* amorphous Si0.56Mg0.38Al0.06O1.59: r²SCAN+rVV10 (remark: a learned potential made the glass; this method failed its lab check; its conductivities tend to be low) Allen-Feldman thermal conductivity at 300 K 1.06 W/(m K), thermal diffusivity at 300 K 0.490 mm²/s
* amorphous Zr0.79Ba0.21O1.79: r²SCAN+rVV10 (remark: a learned potential made the glass; this method failed its lab check; its conductivities tend to be low) Allen-Feldman thermal conductivity at 300 K 0.779 W/(m K), thermal diffusivity at 300 K 0.345 mm²/s
* amorphous Hf0.59Si0.3Al0.11O1.945: r²SCAN+rVV10 (remark: a learned potential made the glass; this method failed its lab check; its conductivities tend to be low) Allen-Feldman thermal conductivity at 300 K 0.662 W/(m K), thermal diffusivity at 300 K 0.298 mm²/s
* amorphous B74N26 (mass density 2.911 g cm⁻³): r²SCAN+rVV10 (remark: a learned potential made the glass; this method failed its lab check; its conductivities tend to be low) Allen-Feldman thermal conductivity at 300 K 2.05 W/(m K), thermal diffusivity at 300 K 0.762 mm²/s